Task: estimate the HSE06 result for VTa2B4 in Immm.
Answer: formation energy from the elements -0.84 eV atom⁻¹